r²SCAN+SOC run on GaCr2V2S8 in Imm2, orthorhombic finished: orbital moments (spins along c, Cr) = -0.019 μB, orbital moments (spins along c, V) = -0.031 μB, orbital moments (spins along a, Cr) = -0.019 μB, orbital moments (spins along a, V) = -0.028 μB
r²SCAN+SOC run on MnRh4Zn2Ge in P4/mmm, tetragonal finished: orbital moments (spins along c, Rh) = -0.004 μB
r²SCAN+SOC run on Cr2CoNi9 in P4/mmm, tetragonal finished: orbital moments (spins along c, Co) = 0.071 μB, orbital moments (spins along a, Co) = 0.075 μB
r²SCAN+SOC run on Zr2CoNi9 in P4/mmm, tetragonal finished: orbital moments (spins along c, Co) = 0.071 μB, orbital moments (spins along a, Co) = 0.082 μB
r²SCAN+SOC run on CuMnRhSe4 in Imma finished: orbital moments (spins along a, Cu) = 0.000 μB, orbital moments (spins along a, Rh) = 0.011 μB, orbital moments (spins along c, Cu) = 0.004 μB, orbital moments (spins along c, Rh) = 0.006 μB
r²SCAN+SOC run on Y2Co3Si in R-3m, rhombohedral finished: orbital moments (spins along c, Co) = 0.061 μB, orbital moments (spins along a, Co) = 0.067 μB
r²SCAN+SOC run on MnFe2ZnC in P4/mmm, tetragonal finished: orbital moments (spins along [1 −1 0.97], Mn) = 0.005 μB, orbital moments (spins along [1 −1 0.97], Fe) = 0.046 μB, orbital moments (spins along [110], Mn) = 0.010 μB, orbital moments (spins along [110], Fe) = 0.045 μB
r²SCAN+SOC run on CrPd3Pt4 in I4/mmm, tetragonal finished: orbital moments (spins along c, Cr) = 0.074 μB, orbital moments (spins along a, Cr) = 0.124 μB
r²SCAN+SOC run on FeIrCuGa in F-43m, cubic finished: orbital moments (spins along a, Fe) = 0.074 μB, orbital moments (spins along a, Ir) = 0.007 μB, orbital moments (spins along a, Cu) = -0.002 μB
r²SCAN+SOC run on Ba3Ti2VO8 in P-3m1, trigonal finished: orbital moments (spins along a, V) = -0.026 μB
r²SCAN+SOC run on FeCoGe4 in I4/mcm, tetragonal finished: orbital moments (spins along c, Fe) = 0.078 μB
r²SCAN+SOC run on pyrochlore Mn2Sc2O7 finished: orbital moments (spins along a, Mn) = -0.014 μB
r²SCAN+SOC run on VCo3Ni4 in I4/mmm, tetragonal finished: orbital moments (spins along c, V) = -0.011 μB, orbital moments (spins along c, Ni) = 0.033 μB, orbital moments (spins along a, V) = -0.007 μB, orbital moments (spins along a, Ni) = 0.025 μB
r²SCAN+SOC run on HfCoNiZn in F-43m, cubic finished: orbital moments (spins along c, Co) = 0.061 μB, orbital moments (spins along c, Ni) = 0.032 μB, orbital moments (spins along a, Co) = 0.059 μB, orbital moments (spins along a, Ni) = 0.010 μB
r²SCAN+SOC run on Ta2MnCo3 in R-3m, rhombohedral finished: orbital moments (spins along c, Ta) = -0.032 μB, orbital moments (spins along c, Mn) = 0.024 μB, orbital moments (spins along c, Co) = 0.045 μB, orbital moments (spins along a, Co) = 0.066 μB
r²SCAN+SOC run on Ru2FeGa in Fm-3m, cubic finished: orbital moments (spins along [1 1 −1], Ru) = -0.012 μB, orbital moments (spins along [1 −1 0], Fe) = 0.053 μB